{"compound": "monoclinic Mn3SiS2F6", "space_group": "C2", "method": "HSE06 hybrid DFT", "sizes of the largest moments within atomic spheres (Mn) [μB]": 4.33}
{"compound": "orthorhombic Ba2MgBi2", "space_group": "Cmc21", "system": "holes", "method": "r2SCAN + spin-orbit coupling", "remark": "The undoped crystal's own electrons and holes change the coefficient by 10 μV/K or more up to 10¹⁸ per cm³ at 600 K and up to 10¹⁹ at 900 K, and the second set's often at heavier doping and lower temperature too. Those values hang on the gap, and on giving electrons and holes the same relaxation time. r2SCAN usually makes a gap too narrow. HSE06 gives these bands a gap of 0.47 eV", "Seebeck coefficient at 600 K (doping 1e+18 per cm³) [μV/K]": 420, "Seebeck coefficient at 600 K (doping 1e+19 per cm³) [μV/K]": 326, "Seebeck coefficient at 600 K (doping 1e+20 per cm³) [μV/K]": 161, "Seebeck coefficient at 600 K (doping 1e+21 per cm³) [μV/K]": 37}
{"compound": "monoclinic NiPtSi2", "space_group": "P21/m", "system": "platinum 4f7/2 core state", "method": "HSE06 hybrid DFT", "binding energy from the Fermi level [eV]": 71.87}
{"compound": "monoclinic LiSr3Ca2YMg11N12", "space_group": "Cm", "method": "r2SCAN meta-GGA", "formation energy [eV/atom]": -0.94}
{"compound": "tetragonal MgPd9Ga2", "space_group": "P4/mmm", "method": "r2SCAN meta-GGA", "field gradient Vzz (Mg) [×10²¹ V/m²]": 0.14, "field gradient's asymmetry (Mg)": 0.00, "quadrupole coupling size (Mg) [MHz]": 0.658, "highest NQR line (Mg) [MHz]": 0.197, "field gradient Vzz (Ga) [×10²¹ V/m²]": -0.42, "field gradient's asymmetry (Ga)": 0.00}
{"compound": "tetragonal MoPd5Zn4", "space_group": "P4/mmm", "method": "r2SCAN meta-GGA", "plasma frequency [eV]": 4.35, "rms Fermi velocity [×10⁵ m/s]": 5.75, "resistivity times mean free path [×10⁻¹⁶ Ω m²]": 16.7, "lowest plasma frequency [eV]": 4.19, "highest plasma frequency [eV]": 4.67, "resistivity times mean free path along best axis [×10⁻¹⁶ Ω m²]": 15.0}
{"compound": "monoclinic ordered CsK1.5Na0.5H2F", "space_group": "C2", "method": "r2SCAN meta-GGA", "remark": "without LO-TO splitting", "highest zone-center phonon [cm-1]": 894}
{"compound": "tetragonal Ag2HgGeSe4", "space_group": "I-42m", "system": "(001) facet, terminated by a half layer of Ag over 2 Se", "method": "r2SCAN+rVV10", "tensile surface stress averaged over directions [N/m]": 0.3}
{"compound": "a-In0.87Zn0.13O1.435", "method": "r2SCAN with HSE06's shift", "remark": "a learned potential made the glass", "refractive index at 633 nm": 2.172}
{"compound": "monoclinic TiHf2NbO8", "space_group": "Cm", "system": "-1.2% [001] uniaxial strain", "method": "DFT (PBEsol)", "energy relative to the unstrained cell [meV/atom]": 1.440, "uniaxial stress, positive in tension [GPa]": -2.652}
{"compound": "monoclinic Sc6C2NS2", "space_group": "C2/m", "method": "r2SCAN meta-GGA", "electrons per atom (filled shells, Sc 3d)": 1.7, "band centre from the Fermi level (filled shells, Sc 3d) [eV]": -2.81, "electrons per atom (filled shells, C 2p)": 3.5, "band centre from the Fermi level (filled shells, C 2p) [eV]": -2.38, "electrons per atom (filled shells, N 2p)": 4.3, "band centre from the Fermi level (filled shells, N 2p) [eV]": -3.87}
{"compound": "monoclinic K3Sc2VSe6", "space_group": "C2/m", "method": "r2SCAN+rVV10", "energy above hull [meV/atom]": 17, "cohesive energy [eV/atom]": 4.34, "density [g/cm³]": 4.06}
{"compound": "WSe7F48", "space_group": "R-3", "system": "(01-15) surface", "method": "r2SCAN+rVV10", "surface energy [J/m2]": 0.12}
{"compound": "Na17Ba14CaN6", "space_group": "P-1", "method": "r2SCAN meta-GGA", "elastic constant (C24) [GPa]": -0.5, "elastic constant (C25) [GPa]": 0.1, "elastic constant (C26) [GPa]": -1.8, "elastic constant (C34) [GPa]": -0.3, "elastic constant (C35) [GPa]": -1.2, "elastic constant (C36) [GPa]": 0.2}
{"compound": "Ge3TeSe2", "space_group": "P-3m1", "method": "r2SCAN+rVV10, with independent particles", "film's extinction coefficient k at 365 nm": 2.73, "film's refractive index n at 365 nm": 3.61}
{"compound": "orthorhombic ZrFe4Si2", "space_group": "Pnnm", "method": "r2SCAN meta-GGA", "plasma frequency [eV]": 3.29, "rms Fermi velocity [×10⁵ m/s]": 3.23, "resistivity times mean free path [×10⁻¹⁶ Ω m²]": 16.0, "lowest plasma frequency [eV]": 2.96, "highest plasma frequency [eV]": 3.69, "resistivity times mean free path along best axis [×10⁻¹⁶ Ω m²]": 13.6}